First-principles data

r2SCAN with HSE06 band edges run on ZnTe(001) contacted by ZrCr2 (remark: this method failed its lab check) finished: Schottky barrier height for electrons = 1.01 eV, Schottky barrier height for holes = 0.95 eV
r2SCAN with HSE06 band edges run on ZnO(0001) contacted by ScSe (remark: this method failed its lab check) finished: Schottky barrier height for electrons = -0.18 eV, Schottky barrier height for holes = 2.68 eV
r2SCAN with HSE06 band edges run on CdS(000-1) contacted by Ru (remark: this method failed a lab check: a barrier's change between two contacts on one III–V crystal; this method failed a lab check: a barrier's change between two nitrides or other such compounds on Si or Ge) finished: Schottky barrier height for electrons = 0.97 eV, Schottky barrier height for holes = 1.19 eV [observed: Ru on CdS: Schottky barrier for electrons = 0.75 eV (n-type, in hydrogen atmosphere)]
r2SCAN+rVV10 with HSE06 band edges run on cubic YZn(110) deposited on cation-ordered rock-salt Li3NbO4(110) (remark: this method failed a lab check: a barrier's change between two metals on one substrate) finished: Schottky barrier height for electrons = 0.63 eV, Schottky barrier height for holes = 4.86 eV
r2SCAN+rVV10 with HSE06 band edges run on cubic VH2(110) deposited on cubic BAs(110) (remark: this method failed a lab check: a barrier's change between two metals on one substrate) finished: Schottky barrier height for electrons = 1.37 eV, Schottky barrier height for holes = 0.383 eV
r2SCAN+rVV10 with HSE06 band edges run on trigonal Sb2Te(0001) deposited on orthorhombic MoO3(100) (remark: this method failed a lab check: a barrier's change between two metals on one substrate) finished: Schottky barrier height for electrons = 0.29 eV, Schottky barrier height for holes = 2.91 eV
r2SCAN+rVV10 with HSE06 band edges run on face-centered cubic Rh(100) deposited on hexagonal SrAgP(10-10) (remark: this method failed a lab check: a barrier's change between two metals on one substrate) finished: Schottky barrier height for electrons = 1.11 eV, Schottky barrier height for holes = -0.16 eV
r2SCAN+rVV10 with HSE06 band edges run on cubic LaSe(100) deposited on orthorhombic perovskite BaTiO3(100) (remark: this method failed a lab check: a barrier's change between two metals on one substrate) finished: Schottky barrier height for electrons = 0.17 eV, Schottky barrier height for holes = 3.34 eV
r2SCAN+rVV10 with HSE06 band edges run on tetragonal YSi2(001) deposited on t-ZrO2(001) (remark: this method failed a lab check: a barrier's change between two metals on one substrate) finished: Schottky barrier height for electrons = 1.02 eV, Schottky barrier height for holes = 4.67 eV
HSE06 run on Ti-site W at the interface of TiSi2(010) (C54 structure) with silicon (001), 1.35×10¹⁴ per cm² (remark: an idealized interface; the same calculation in r2SCAN failed its lab check) finished: Schottky barrier height for electrons, φBn = 0.42 eV, φB,p = 0.73 eV
r2SCAN+rVV10 with HSE06 band edges run on cubic VH2(111) deposited on brownmillerite Ca2Al2O5(010) (remark: this method failed a lab check: a barrier's change between two metals on one substrate) finished: Schottky barrier height for electrons = 1.94 eV, Schottky barrier height for holes = 3.35 eV
r2SCAN+rVV10 with HSE06 band edges run on tetragonal Pd4Se(110) deposited on half-Heusler HoNiSb(110) (remark: this method failed a lab check: a barrier's change between two metals on one substrate; 4f levels left out) finished: Schottky barrier height for electrons = 0.30 eV, Schottky barrier height for holes = 0.11 eV